LaCuMg₂Se₄ [Cmcm, orthorhombic] by r2SCAN meta-GGA → bulk over shear modulus 2.34, longitudinal sound speed 4.45 km/s, transverse sound speed 2.32 km/s, mean sound speed 2.60 km/s, Debye temperature 275 K, minimum lattice thermal conductivity 0.64 W/(m K)
Ba₂Sr₂Pd [P4/mmm, tetragonal] by r2SCAN meta-GGA → wavelength (dip in reflectance) 460 nm, reflectance (dip in reflectance) 30 %
anti-K2NiF4-type Ca₄Bi₂O(110), terminated by half a layer of Ca, with Ca₂Bi₂O beneath by r2SCAN+rVV10 → surface energy 0.87 J/m2
Cs3Al2F9 [P63/mmc] by r2SCAN meta-GGA → shear modulus 12.2 GPa, Young's modulus 31.7 GPa, Poisson ratio 0.30, density 4.22 g/cm³, hydrostatic bulk modulus 25.6 GPa, universal anisotropy index 0.19